Computed values

At the SevenNet-0 (machine-learned potential) level, Au1 C2 Ga1 Ti4 [P$\bar{6}$m2] shows a unit cell volume (8 atoms) of 112.4 Å³ and a volume per atom of 14.05 Å³.

According to GGA-PBEsol, orthorhombic BaF$_2$ has a unit cell volume (Z = 4) of 209.9 Å³.

According to GGA-PBEsol, N1 O1 Sb1 [I2$_1$2$_1$2$_1$] has a unit cell volume of 239.7 Å³, a number of atoms in the cell of 12 and a volume per atom of 19.97 Å³.

At the GGA-PBEsol level, Co2 Ge4 Ti3 [C2/m] shows a unit cell volume (Z = 2) of 258.2 Å³.

According to r2SCAN+rVV10, Al4As2S3 [Cmc21] has a unit cell volume (Z = 4) of 812.5 Å³.

At the GGA-PBEsol level, Al2 Ga2 Yb1 [I4/mmm] shows a volume of the conventional unit cell (Z = 2) of 189.3 Å³.

According to B3LYP, C3 Cr1 Si28 [I$\bar{4}$3m] has a unit cell volume (Z = 2) of 1185 Å³.

At the r2SCANh level, PtSe2 [P-3m1] shows a unit-cell volume of 70.17 Å³, a number of atoms in the cell of 3 and a volume per atom of 23.39 Å³.